SbCl5 (P21/c, monoclinic); r2SCAN+rVV10; number of 5s electrons per antimony atom in filled states 1.3; mean energy of the filled antimony 5s states measured from the valence band edge -10.27 eV; number of 5p electrons per antimony atom in filled states 2.2; number of 3p electrons per chlorine atom in filled states 5.3; mean energy of the filled chlorine 3p states measured from the valence band edge -1.60 eV
AgCu8Se6 (R-3, rhombohedral); r²SCAN; Im ε_inter at ħω = 3 eV 7.9; Im ε_inter at ħω = 5 eV 6.8
Na5MnS4 (Pmmn); r²SCAN; average atomic basin volume of sodium from Bader analysis 10.6 Å3; average atomic basin volume of manganese from Bader analysis 13.3 Å3; average atomic basin volume of sulfur from Bader analysis 43.6 Å3
SiO2 (P6322, hexagonal), -3% axial strain in the [1-100] direction; non-SCC DFTB (tight binding); energy difference ΔE with respect to the unstrained lattice 3.109 meV per atom; uniaxial stress σ (positive in tension) -2.283 GPa
NiAlGe (F-43m, cubic), +0.8% axial strain in the [110] direction; HSEsol; theoretical VBM–CBM gap 0.00 eV
Zr2BeAl3 (R-3m, rhombohedral), (02-21) facet; r²SCAN; γ_surf 1.90 J m⁻²
Gd2CuO4 (Cmce); r²SCAN; bulk modulus B_0 134 GPa
Zr5Tl6C4 (P-3m1, trigonal); r²SCAN; mean atomic volume 19.7 Å³ per atom
PdCrO2 delafossite; vdW-DF3-opt2; bulk modulus B_0 177 GPa
BaCaTc2O8 (P-3m1, trigonal); r²SCAN; average electron effective mass 6.00 m_0
In4NAs3 (R3m, rhombohedral), (0001) in-plane biaxial strain of -1.6%; r²SCAN; lowest Γ-point phonon frequency excluding acoustic modes (imaginary reported as negative) 33.77 1/cm
InSb3Se6 (P21/m, monoclinic), (10-3) facet; r2SCAN+rVV10; γ_surf 0.28 J m⁻²
RhIn2 (Cmc21, orthorhombic), +3% axial strain in the [001] direction; HSE06; theoretical VBM–CBM gap 0.00 eV
C2/c GdNbO4(010) on Pmc21 InGaN2(010) [wurtzite (10-10)]; r2SCAN+rVV10 with HSE06 band edges (remark: 4f levels left out); barrier height for holes going from GdNbO4 to InGaN2 -2.33 eV; barrier height for electrons going from InGaN2 to GdNbO4 1.26 eV
SnSi2O6 (C2/c, monoclinic), p-type conduction; HSE06+SOC; 600 K Seebeck coefficient when doped to 1e+18 carriers per cubic centimeter 803 μV/K; 600 K Seebeck coefficient when doped to 1e+19 carriers per cubic centimeter 605 μV/K; 600 K Seebeck coefficient when doped to 1e+20 carriers per cubic centimeter 406 μV/K; 600 K Seebeck coefficient when doped to 1e+21 carriers per cubic centimeter 210 μV/K
AgMnPdO4 (Imma, orthorhombic); r2SCAN+U and HSE06; highest infrared-active longitudinal optical mode frequency 604 1/cm
C22H34Cu2I2O4S4 (C2/m, monoclinic), V_H center, 8j site at (0.19, 0.2, 0.02); r2SCAN+rVV10 with HSE06 band edges; emission FWHM at room temperature for hole capture in charge state -1 0.75 eV
BaNi2In (P63/mmc, hexagonal); r²SCAN; number of 5p electrons per indium atom in filled states 2.8; occupied In 5p band center relative to the Fermi level -2.47 eV
LaAuIn (P-62m, hexagonal); PBEsol+SOC; Drude plasma frequency 2.6 eV; root mean square electron velocity on the Fermi surface 0.37 ×10⁶ m/s; logarithmic moment ω_ln of the Eliashberg function 9.2 meV; coupling-weighted RMS phonon energy 11 meV; λ⟨ω²⟩ 29 meV²; phonon energy at which the cumulative electron-phonon coupling λ(ω) reaches half its total 9.8 meV
UOs2 (P63/mmc, hexagonal), 189Os Mössbauer parameters; r²SCAN; average isomer shift relative to a ¹⁸⁹Ir source -1.42 mm/s
TaPd5Au2 (I4/mmm, tetragonal); r²SCAN; PDOS(E_F) of tantalum 5d orbitals per eV per atom of Ta 0.56; PDOS(E_F) of palladium 4d orbitals per eV per atom of Pd 0.21; PDOS(E_F) of gold 5d orbitals per eV per atom of Au 0.14
KFeAlH6 (P312, trigonal), in the KOsAlH6 lattice; TASK; average electron effective mass 1.45 m_0
Na2TlUCl6 (R3, rhombohedral); r2SCAN+U; electric field gradient (EFG) V_zz at thallium nuclei 5.11 ×10²¹ V/m²; η of the EFG at Tl 0.00
Mg4RhSn2 (Cmmm, orthorhombic); r²SCAN; shear modulus 38.0 GPa; E 95.8 GPa; Poisson's ratio ν 0.26; ρ 4.94 g/cc; bulk modulus 66.0 GPa; elastic anisotropy index Aᵁ 0.77